Compound; Space group; Method; Energy above the hull (EAH) [meV atom⁻¹]; Crystal binding energy relative to isolated atoms [eV atom⁻¹]; Mass density [g/cm³]
C10H14; No. 14; r²SCAN+rVV10; 83; 4.68; 1.11